Computed values

Crystal & Symmetry & Case & Theory & Electron-phonon resistivity at 300 K [μΩ·cm] & lab value \\
\hline
Ta$_{2}$W$_{3}$ & R$\bar{3}$m & - & DFT (PBEsol) & 4.9 & Ta0.4W0.6 (alloy, Im-3m): resistivity 22.5 μΩ cm (polycrystal, powder metallurgy, read from smoothed curve) \\
AuNbTi & P4/nmm & - & DFT (PBEsol) & 25.3 & - \\
AlB2-type ScB2 & P6/mmm & +1.5% shear strain between [11-20] and [0001] & DFT (r2SCAN) & 8.8 & unstrained ScB2 (P6/mmm): resistivity 55 μΩ cm \\
Ca$_{2}$N & R$\bar{3}$m & - & DFT (PBEsol) & 11.1 & - \\